## SbF4 (P21/c)
r2SCAN+rVV10 results
CBM effective mass: 1.20 m₀

## RbCd4P2As (P4/mmm)
PET-OMat-S (machine-learned potential) results
incompressibility: 25 GPa